Simulation summary

compound  symmetry  functional  result
Ni2P  No. 189  r2SCAN  Ni 3d PDOS at E_F (states/eV/Ni atom) 0.66; P 3p PDOS at E_F (states/eV/P atom) 0.43
Ca2Cu2Sn3  No. 63  r2SCAN  Ca 3d PDOS at E_F (states/eV/Ca atom) 0.34; Cu 3d PDOS at E_F (states/eV/Cu atom) 0.12; Sn 5s PDOS at E_F (states/eV/Sn atom) 0.026; Sn 5p PDOS at E_F (states/eV/Sn atom) 0.44
ScHf3Ge4  No. 6  r2SCAN  Sc 3d PDOS at E_F (states/eV/Sc atom) 0.63; Hf 5d PDOS at E_F (states/eV/Hf atom) 0.67; Ge 4s PDOS at E_F (states/eV/Ge atom) 0.019; Ge 4p PDOS at E_F (states/eV/Ge atom) 0.14
HfVSn4  No. 140  r2SCAN  Hf 5d PDOS at E_F (states/eV/Hf atom) 0.63; V 3d PDOS at E_F (states/eV/V atom) 0.80; Sn 5s PDOS at E_F (states/eV/Sn atom) 0.028; Sn 5p PDOS at E_F (states/eV/Sn atom) 0.22
CaPd4Bi  No. 216  r2SCAN  Ca 3d PDOS at E_F (states/eV/Ca atom) 0.24; Pd 4d PDOS at E_F (states/eV/Pd atom) 0.72; Bi 6s PDOS at E_F (states/eV/Bi atom) 0.042; Bi 6p PDOS at E_F (states/eV/Bi atom) 1.03
Y2CuSi  P21/m  r2SCAN  Y 4d PDOS at E_F (states/eV/Y atom) 0.76; Cu 3d PDOS at E_F (states/eV/Cu atom) 0.068; Si 3p PDOS at E_F (states/eV/Si atom) 0.15
MoFe4Cu  No. 216  r2SCAN  Mo 4d PDOS at E_F (states/eV/Mo atom) 0.38; Fe 3d PDOS at E_F (states/eV/Fe atom) 0.34; Cu 3d PDOS at E_F (states/eV/Cu atom) 0.062
Y2Au6Zn  P-3m1  r2SCAN  Y 4d PDOS at E_F (states/eV/Y atom) 0.69; Au 5d PDOS at E_F (states/eV/Au atom) 0.059; Zn 3d PDOS at E_F (states/eV/Zn atom) 0.007